First-principles data

La2Fe17 [R-3m, no. 166] | PBEsol | cell volume (hexagonal axes): 736.1 Å³ | number of atoms in the cell: 57 | volume per atom: 12.91 Å³